When Au5Sn (R32) is calculated with PBEsol with spin–orbit coupling, the phonon energy below which half of the resistivity at 77 K lies is 5.9 meV.

We ran PBEsol with spin–orbit coupling on ordered Hf0.5Ti0.5N (R-3m) and found that its phonon energy below which half of the resistivity at 77 K lies is 21 meV.

When C4TaTi3 (Pm-3m) is calculated with r²SCAN, the phonon energy below which half of the resistivity at 77 K lies is 19 meV.

When CaIn (Pm-3m) is calculated with r²SCAN, the phonon energy below which half of the resistivity at 77 K lies is 4.8 meV.

When Ge2IrSc3Zn3 (P-62m) is calculated with PBEsol with spin–orbit coupling, the phonon energy below which half of the resistivity at 77 K lies is 9.9 meV.

When Ba2Mg5Zn5 (Pmmm) is calculated with r²SCAN, the phonon energy below which half of the resistivity at 77 K lies is 9.2 meV.

We ran r²SCAN on CrB-type GeY and found that its phonon energy below which half of the resistivity at 77 K lies is 16 meV.